Computed values

With DFT-LDA, we obtain for ordered SnS₀.₂₅Se₁.₅Te₀.₂₅ (P3m1, no. 156) ([11-20] axis strained uniaxially by +1.5%) a density of states within about 0.4 eV of the Fermi level of 0.168 states/eV per atom.

With r2SCAN meta-GGA, we obtain for a dilute Al solute in alpha-WB (I41/amd) (remark: it replaces W) a heat of solution at saturation of 0.64 eV and a change of volume of -1.4 Å³ per solute atom.

With r2SCAN meta-GGA, we obtain for FeCu₃S₈ (R-3, no. 148) a mean Bader basin volume (Cu) of 10.8 Å³, a mean Bader basin volume (Fe) of 9.6 Å³ and a mean Bader basin volume (S) of 17.7 Å³.

Calculations on CuBaK (P-3m1, no. 164) with r2SCAN meta-GGA yield a bulk modulus of 9 GPa.

Calculations on Rb3NpO4(OH)2·H2O (P21/c) with r2SCAN shifted to the HSE06 gap yield a refractive index at long wavelengths of 1.70, an electronic permittivity of 2.90, a refractive index at 589 nm of 1.73, a birefringence at long wavelengths of 0.112, a birefringence at 589 nm of 0.119 and a Abbe number of 35.

Calculations on rhombohedral RbLuO₂(10-11) on top of rhombohedral TiNb₃O₆(10-11) with r2SCAN+rVV10 yield a work of separation of 2.26 J/m², a shortest distance across of 1.82 Å and an interface dipole of -3.75 eV.

With r2SCAN+rVV10, we obtain for a wurtzite MgS(21-30) slab a surface energy of 0.76 J/m2.

Calculations on TiCo3B (Pm-3m) (on the lattice of ZrCo3B) with GGA-PBEsol yield a magnetic moment of 0.00 μB/atom.

With r2SCAN meta-GGA, we obtain for the (101) surface of Ba2PdGa10 (I4/mmm) (ending in half a plane of Ba over Ga and Ga) a work function of 3.53 eV.

With r2SCAN meta-GGA, we obtain for moskvinite-(Y) (YNa₂KSi₆O₁₅) an electron mass (along b) of 0.51 m_e, an electron mass (along c) of 0.51 m_e and an electron mass (along a) of 0.52 m_e.

With r2SCAN+U, we obtain for Ni₅O₆ (C2/m, no. 12) (absolute temperature 600 K) a frequency below which heat is carried (50%) of 88 cm-1 and a frequency below which heat is carried (90%) of 220 cm-1.

Calculations on EuRbP₄O₁₂ (P2₁/c, no. 14) with r2SCAN meta-GGA yield an effective density of valence states at 300 K of 7.9e+20 per cm³, a distance to the next valence band of its spin of 0.00 eV and a distance to the valence top of the other spin of 0.20 eV.